DFT results

Crystal & Symmetry & Functional & Result \\
\hline
SnZnCa & P6₃/mmc & r2SCAN+SOC & cell volume 150.4 Å³; number of atoms in the cell 6; volume per atom 25.06 Å³ \\
Ir2Be2Zn & I4/mmm & r2SCAN & conventional cell volume 114.2 Å³; number of atoms in the cell 10; volume per atom 11.42 Å³ \\
PVO4 & I41/amd & r2SCAN & cell volume 235.2 Å³; number of formula units Z 4; volume per atom 9.800 Å³ \\
B₂Ga₂Al₃As₇ & R3m & GFN1-xTB (tight binding) & volume of the conventional unit cell (hexagonal axes) 834.7 Å³; number of formula units Z 3 \\
rock-salt indium nitride & - & CHGNet 0.3.0 (machine-learned potential) & unit cell volume 105.6 Å³; number of atoms in the cell 8; volume per atom 13.20 Å³ \\
Co₃Ti₃SiGe₂ & P-62c & PBE & cell volume 243.3 Å³; number of formula units Z 2; volume per atom 13.52 Å³ \\
YBa₆O₇ & R-3 & r2SCAN+rVV10 & cell volume V (hexagonal axes, Z = 3) 820.7 Å³; volume per atom 19.54 Å³ \\
ZnCd₄S₄Te & I-4m2 & PET-MAD-S 1.6 (machine-learned potential) & volume of the conventional unit cell 516.0 Å³; number of formula units Z 2 \\
Li2PbGeSe4 & I-42m & HSE06 & unit cell volume 381.2 Å³; number of formula units Z 2 \\
VPbF₆ & R-3m & SevenNet-l3i5 (machine-learned potential) & volume of the conventional unit cell (hexagonal axes, 24 atoms) 329.4 Å³ \\
YSc5Ni4 & P4/mmm & r2SCAN & conventional cell volume (Z = 1) 181.5 Å³; volume per atom 18.15 Å³ \\
IrSnSe & P21/c & PBEsol & unit cell volume (12 atoms) 240.2 Å³ \\
rhombohedral lead metaniobate & R3m & HSE06 & unit cell volume (hexagonal axes, 81 atoms) 1126 Å³ \\
Cd6SSe2Te3 & Pmm2 & N12 & unit-cell volume 369.5 Å³; number of formula units Z 1 \\
MoTeSe & R3m & PBE+D3(BJ) & unit cell volume (hexagonal axes, 9 atoms) 194.7 Å³ \\
Sn₂PuInCl₈ & P-1 & r2SCAN+rVV10 & cell volume V 362.2 Å³; number of atoms in the cell 12 \\